Computed values

| crystal | symmetry | functional | remark | result |
|---|---|---|---|---|
| ZnBeO₂ | I-42d | HSE06 | - | unit cell volume (Z = 4) 143.8 Å³ |
| Ta₂WMoN₄ | P3m1 | r2SCAN-L | - | unit cell volume 84.42 Å³; number of formula units Z 1 |
| CrNb₁₄O₁₅ | Pmmm | r2SCAN | - | unit cell volume (30 atoms) 370.8 Å³ |
| Ag2InSbO5 | P4mm | r2SCAN | - | unit cell volume 129.7 Å³; number of formula units Z 1 |
| Rb₂O₂ (rubidium peroxide) | Immm | r2SCAN | - | unit cell volume 177.2 Å³; number of atoms in the cell 8; volume per atom 22.15 Å³ |
| Mg3NF3 | Pm-3m | HSE06 | - | unit cell volume 74.69 Å³; number of formula units Z 1; volume per atom 10.67 Å³ |
| TiPdPb | F-43m | EAM (force field) | - | unit cell volume (12 atoms) 283.8 Å³ |
| SnO | Cmce | rev-vdW-DF2 | - | unit cell volume (Z = 8) 290.2 Å³ |
| PtAlGe | F-43m | AM05 | - | unit cell volume 207.4 Å³; number of formula units Z 4; volume per atom 17.28 Å³ |
| Pb2ZnWO6 | Imm2 | r2SCANh | - | unit cell volume (20 atoms) 277.2 Å³; volume per atom 13.86 Å³ |
| scotlandite (lead sulfite) | - | PBE | - | unit cell volume (10 atoms) 154.6 Å³ |
| fluorite-type lanthanum dihydride | - | SevenNet-0 (machine-learned potential) | - | unit cell volume 180.2 Å³; number of formula units Z 4 |
| HfBi | Cmcm | rev-vdW-DF2 | - | unit cell volume 586.8 Å³; number of formula units Z 12; volume per atom 24.45 Å³ |
| IrCu2Al | F-43m | HSE06 | - | unit cell volume 206.4 Å³; number of atoms in the cell 16 |
| UWB4 | Cmmm | r2SCAN | doubtful | unit cell volume 254.1 Å³; number of atoms in the cell 24 |
| rock-salt germanium carbide | Fm-3m | PBEsol | - | unit cell volume 81.72 Å³; number of formula units Z 4 |